Simulation summary

1. triclinic Ir4SbAs3Te4 (space group P1): r2SCAN meta-GGA unit cell volume (12 atoms) 246.9 Å³, volume per atom 20.57 Å³
2. tetragonal Zr3PbO8 (space group I-42m): r2SCAN meta-GGA unit cell volume (Z = 2) 281.8 Å³